DFT results

With SevenNet-0 (machine-learned potential), we obtain for SrOsF6 in No. 166 a cell volume V (hexagonal axes, Z = 3) of 343.6 Å³ and a volume per atom of 14.31 Å³.